Simulation summary

PBE+D3(BJ) run on HfSn3Te8 [P2/m] finished: volume of the conventional unit cell (Z = 1) = 363.4 Å³
SevenNet-0 (machine-learned potential) run on GdNbO4 [I41/amd] finished: unit-cell volume = 374.0 Å³, number of formula units Z = 4
r2SCAN+rVV10 run on Tl4VSe4 [I-42m] finished: unit-cell volume (18 atoms) = 610.6 Å³
rVV10 run on Re2MoS4Se2 [P-6m2] finished: unit cell volume (9 atoms) = 183.1 Å³, volume per atom = 20.35 Å³
r2SCAN+D4 run on Li5BiS4 [R-3m] finished: unit-cell volume (hexagonal axes, 60 atoms) = 1085 Å³
r2SCAN+U run on KCuGaF6 [Pnma] finished: conventional cell volume (36 atoms) = 479.9 Å³
rSCAN run on TaIrRhIn [I-4m2] finished: cell volume = 129.0 Å³, number of atoms in the cell = 8, volume per atom = 16.12 Å³
r2SCAN+D3(BJ) run on As2S3 [Pnma] finished: volume of the unit cell (20 atoms) = 437.6 Å³
r2SCAN+rVV10 run on WPt2Co [Cmcm] (remark: doubtful) finished: unit cell volume = 225.9 Å³, number of formula units Z = 4, volume per atom = 14.12 Å³
r2SCAN run on ZrNbCCl [R3m] finished: unit cell volume (hexagonal axes, Z = 3) = 192.5 Å³
RPBE run on TiRuAgCu [I-4m2] finished: unit cell volume = 119.8 Å³, number of formula units Z = 2
PBEsol run on CuNiZn2Si [P2/m] finished: volume of the unit cell (10 atoms) = 131.5 Å³
r2SCAN+D4 run on LuSBr [Pbcn] finished: unit cell volume (Z = 12) = 1156 Å³
PET-MAD-S 1.6 (machine-learned potential) run on KGaSi [P-6m2] finished: volume of the unit cell = 79.62 Å³, number of atoms in the cell = 3
PET-OMAD-S (machine-learned potential) run on VAu [P21/m] finished: conventional cell volume = 60.39 Å³, number of atoms in the cell = 4
r2SCAN run on B2NP [P-4m2] finished: cell volume = 34.84 Å³, number of formula units Z = 1, volume per atom = 8.709 Å³
r2SCAN run on ordered Cd0.5Zn0.5 [Pnma] finished: unit cell volume = 148.6 Å³, number of atoms in the cell = 8
PET-OMat-S (machine-learned potential) run on NaVO2 [C2/m] finished: cell volume (Z = 2) = 88.59 Å³
optB86b-vdW run on sillenite Bi12GeO20 finished: unit cell volume = 1052 Å³, number of atoms in the cell = 66
r2SCAN run on Ca3SiSe5 [R3m] finished: unit cell volume (hexagonal axes, 81 atoms) = 2320 Å³
PBEsol run on Y2CdHg [P4/mmm] finished: volume of the unit cell = 99.31 Å³, number of formula units Z = 1, volume per atom = 24.83 Å³
r2SCAN+D3(BJ)-ATM run on MgMoF6 [C2/m] finished: unit cell volume = 202.5 Å³, number of atoms in the cell = 16
LDA run on Ag finished: cell volume = 64.00 Å³, number of atoms in the cell = 4
PBE run on CsCl-type TlCl finished: unit cell volume = 58.82 Å³, number of formula units Z = 1
PBE+U run on NaMn2O4 [Pnma] finished: volume of the unit cell (28 atoms) = 297.9 Å³
MACE-MPA-0+D3(BJ) (machine-learned potential) run on PbTiF6 [Fm-3m] finished: unit cell volume (Z = 4) = 665.3 Å³
r2SCAN+D4 run on Hg9Sc2Ge4F24 [P-3] finished: volume of the unit cell = 603.3 Å³, number of formula units Z = 1
r2SCAN+D4+SOC run on Cs2NaNF6 [Fm-3m] finished: cell volume V = 622.5 Å³, number of formula units Z = 4
r2SCAN+D3(BJ)-ATM+SOC run on SrCaMgPSb [Cmc21] finished: unit cell volume = 563.9 Å³, number of atoms in the cell = 20, volume per atom = 28.19 Å³
r2SCAN run on MnOs [Pm-3m] finished: unit cell volume (Z = 1) = 26.90 Å³
optB88-vdW run on Nb3Co [Fm-3m] finished: unit cell volume = 255.6 Å³, number of atoms in the cell = 16, volume per atom = 15.97 Å³
r2SCAN+rVV10 run on Pd7Cu4Ga [P-3m1] finished: cell volume (Z = 1) = 162.5 Å³